DFT results

Formula & Space group & Method & Unscreened Drude plasma frequency ħω_p [eV] & Minimum unscreened plasma energy over polarizations [eV] & Lowest plasmon energy [eV] & Q$_{LSP}$ (−ε′/ε″) at 633 nm & Total solar absorptance of an opaque surface [%] & Visible transmittance T$_{vis}$ at a film thickness of 10 nm [%] \\
\hline
Sr3Mg2Au3Sn & Amm2 & r²SCAN & 3.11 & 2.08 & 9.75 & 0.49 & 38 & 36 \\